Calculated properties

Calculations on γ-Ge3N4 [Fd-3m] with DFT-r2SCAN yield a net magnetic moment of 0.00 μB/formula unit. Calculations on Sc7N [P63/mmc] with DFT-r2SCAN (remark: the magnetic order is undecided) yield a net moment of 3.7 μB/formula unit. Calculations on NiIrSb2 [Pnnm] with r2SCAN+rVV10 yield a net magnetic moment of 0.00 μB/formula unit. Calculations on TmMn6Ga2Sn4 [P6/mmm] with DFT-r2SCAN (remark: 4f moments left out) yield a magnetic moment per formula unit of 0.00 μB.